* magnesium cadmium sulfide (MgCd3S4) (space group P-43m, #215), cadmium antisite on the sulfur site: DD-RSH-CAM trap level Et − Ev (2+/+) 2.51 eV, trap depth Ec − Et (2+/+) 0.87 eV, trap level Et − Ev (+/0) 2.60 eV, donor ionization energy (+/0) 0.79 eV
* Sn3O4 (space group P42/mbc), F on O's site, site 8g at 0.33 0.83 0.25: r2SCAN with HSE06 band edges trap level Et − Ev (+/-) 1.68 eV, trap depth Ec − Et (+/-) 0.68 eV
* AlB3Ba3O9 (space group R-3, #148), boron antisite on the aluminum site, site 3a at 0 0 0: r2SCAN with HSE06 band edges (remark: further charges may be stable) acceptor ionization energy (0/-) 5.25 eV, trap depth Ec − Et (0/-) 1.09 eV, trap level Et − Ev (-/2-) 5.47 eV, trap depth Ec − Et (-/2-) 0.87 eV, trap level Et − Ev (2-/3-) 5.95 eV, trap depth Ec − Et (2-/3-) 0.40 eV
* indium aluminum nitride (In2AlN3) (space group Cmc21, #36), indium-site magnesium: r2SCAN with HSE06 band edges (remark: further charges may be stable) acceptor ionization energy (0/-) 0.43 eV, trap depth Ec − Et (0/-) 1.63 eV
* tetradymite-type Sb2SeTe2, antimony monovacancy: hybrid DFT (HSE06) acceptor ionization energy (0/-) 0.00 eV, trap depth Ec − Et (0/-) 0.35 eV, trap level Et − Ev (-/2-) 0.00 eV, trap depth Ec − Et (-/2-) 0.35 eV, trap level Et − Ev (2-/3-) 0.00 eV, trap depth Ec − Et (2-/3-) 0.35 eV
* GeMgTe2 (space group R-3m, #166), hydrogen interstitial: DD-RSH-CAM trap level Et − Ev (+/-) 0.19 eV, trap depth Ec − Et (+/-) 0.31 eV
* chalcopyrite-type GeP2Zn, germanium-site antimony: r2SCAN with HSE06 band edges trap level Et − Ev (+/0) 1.43 eV, donor ionization energy (+/0) 0.46 eV, acceptor ionization energy (0/-) 1.71 eV, trap depth Ec − Et (0/-) 0.18 eV
* NaHf2(AsO4)3 (space group R-3c), O vacancy, site 36f at 0.01 0.19 0.19: hybrid DFT (HSE06) (remark: further charges may be stable) trap level Et − Ev (2+/0) 1.99 eV, trap depth Ec − Et (2+/0) 4.20 eV